PBEsol, harmonic gives LaIrGe2 in Cmcm (element: Ge) a top-to-bottom frequency ratio of the lowest-lying gap in the PBEsol phonon spectrum (1 when there is no gap) of 1, an E_ZPE from PBEsol phonons of 25.8 meV/atom, a vibrational entropy at 298 K (PBEsol) of 153.6 J/(mol K), a mean vibration frequency ⟨ω⟩ of germanium atoms with the PBEsol functional of 166 cm-1, a germanium mean force constant ⟨F⟩ calculated with PBEsol of 136 N/m and a DFT-PBEsol per-axis ⟨u²⟩^(1/2) of Ge at T = 0 K of 0.0422 Å.

PBEsol, harmonic gives Ir2BeGa in Fm-3m a top-to-bottom frequency ratio of the lowest-lying gap in the PBEsol phonon spectrum (1 when there is no gap) of 1.28, an E_ZPE from PBEsol phonons of 39.0 meV/atom, a vibrational entropy at 298 K (PBEsol) of 117.2 J/(mol K) and a harmonic Cv(298 K) from PBEsol of 90.4 J/(mol K).